Calculated properties

orthorhombic barium gallium fluoride BaGaF<sub>5</sub> in P2<sub>1</sub>2<sub>1</sub>2<sub>1</sub> | r²SCAN (remark: signs depend on the cell's orientation) | piezoelectric matrix element d<sub>14</sub> (strain-charge form) 5.6 pC/N | piezoelectric matrix element d<sub>25</sub> (strain-charge form) -1.4 pC/N | piezoelectric matrix element d<sub>36</sub> (strain-charge form) 2.7 pC/N
orthorhombic K<sub>2</sub>ZnGe<sub>2</sub>O<sub>6</sub> in C222<sub>1</sub>, electrons | HSE06 with spin–orbit coupling | Seebeck coefficient at 900 K and a carrier concentration of 1e+18 cm⁻³ -526 μV K⁻¹ | Seebeck coefficient at 900 K and a carrier concentration of 1e+19 cm⁻³ -330 μV K⁻¹ | Seebeck coefficient at 900 K and a carrier concentration of 1e+20 cm⁻³ -150 μV K⁻¹
orthorhombic BaCd<sub>2</sub> intermetallic in Imma, (1 1 0) surface, 11.0 Å film | HSE | DOS within ~0.2 eV of E<sub>F</sub> 0.677 states/eV per atom
orthorhombic Sc<sub>3</sub>GeN in Cmcm | r²SCAN | per-atom electron population of the occupied Sc(3d) states 1.7 | centroid of the occupied Sc 3d PDOS (E<sub>F</sub> = 0) -2.07 eV | per-atom electron population of the occupied Ge(4s) states 1.5 | centroid of the occupied Ge 4s PDOS (E<sub>F</sub> = 0) -8.81 eV | per-atom electron population of the occupied Ge(4p) states 3.3 | centroid of the occupied Ge 4p PDOS (E<sub>F</sub> = 0) -2.55 eV
Sr2CoScPO3 in P4/nmm | r²SCAN | density of states at the Fermi energy 0.11 per eV per atom
cubic yttrium iron germanide Y<sub>12</sub>Fe<sub>6</sub>Ge in Im-3 | r2SCAN with spin–orbit coupling | spin magnetization 0.22 T
stannite Cu<sub>2</sub>CdSnSe<sub>4</sub>, H interstitial (H<sub>i</sub>) | r2SCAN with HSE06 band edges | (0/+) CTL above the VBM 0.60 eV | (0/+) CTL below the CBM 0.00 eV
orthorhombic strontium calcium silicide SrCaSi<sub>2</sub> in Pmc2<sub>1</sub> | r²SCAN | mean Bader atomic volume of strontium 20.6 Å^3 | mean Bader atomic volume of calcium 16.0 Å^3 | mean Bader atomic volume of silicon 33.1 Å^3
monoclinic CdHg<sub>2</sub>ZnTe<sub>2</sub>S<sub>2</sub> in Cm | Stillinger-Weber (force field) | bulk modulus 59 GPa
orthorhombic K<sub>4</sub>ZnBi<sub>2</sub> intermetallic in C222<sub>1</sub> | r2SCAN and r2SCAN+rVV10 | electronic contribution to the dielectric constant 6.43 | index of refraction (n) 2.54 | birefringence δ 0.629 | normal-incidence reflectivity from ε<sub>∞</sub> 0.189 | electronic dipole polarizability 42.9 Å³ per formula unit | highest LO frequency of the IR-active modes 261 cm^-1
orthorhombic SiSe<sub>2</sub> in Ibam | HSE | computed lowest direct bandgap 3.48 eV | density 2.90 g/cm3 | signed distance to the hull of all other phases (positive above) -539 meV per atom; vs lab value: SiSe2 (phase not stated): density = 3.665 g/cm³
beta-Hf<sub>2</sub>O(PO<sub>4</sub>)<sub>2</sub> | r²SCAN | highest LO frequency of the IR-active modes 1302 cm^-1
orthorhombic RbFeSeS in Immm | r2SCAN+rVV10 | density-of-states mass of conduction electrons 11 m₀ | electron effective density of states (Nc) at 300 K 9.6e+20 cm⁻³ | spacing of the two lowest conduction bands in the spin channel of the CBM 0.00 eV | hole effective mass m<sub>h</sub>* 1.2 m₀ | valence band DOS mass 2.6 m₀ | N<sub>v</sub> at 300 K 1e+20 cm⁻³
MnFe4Co2Pt in I4/mmm | rMS-RPBEl | computed band-gap energy 0.00 eV
YFe5P3 in Pnma, double counting: fixed, bands: r2scan, kelvin: 600 | r2SCAN+DMFT at 600 K with a fixed double counting | relative DMFT spectral weight of the magnetic ions at the poorer gap edge (taken as 0 for no gap or a gap set by a wide band) 0.00 %
hexagonal scandium niobium boride Sc<sub>2</sub>NbB<sub>6</sub> in P6/mmm | PET-MAD-S 1.6 (machine-learned potential) | formation energy -0.97 eV per atom